Simulation summary

Crystal & Space group & Case & Theory & Surface formation energy [J/m²] \\
\hline
RaRhAl4 & Pmma & (001) surface & PBEsol & 0.64 \\
Fe2Pd6Cu & Fmmm & (100) surface, 3.9 Å film & EAM (force field) & 1.71 \\